half-Heusler TiCoSb (F-43m); vdW-DF-cx; net magnetic moment 0.00 μB per formula unit